Calculated properties

We ran TPSS on monoclinic B₃NPAs (space group Cm) and found that its unit-cell volume is 252.1 Å³ and its number of formula units Z is 4.
When tetragonal Ti₅Mo₄Al (space group P4/mmm) is calculated with HSE06 hybrid DFT, the unit-cell volume (Z = 1) is 157.8 Å³.
We ran DFT-LDA on CdZn2S3 (space group Imm2) and found that its unit-cell volume is 241.0 Å³ and its number of formula units Z is 2.
When tetragonal CoRh₂Pt (space group I-4m2) is calculated with r2SCAN meta-GGA, the unit-cell volume (Z = 2) is 109.1 Å³.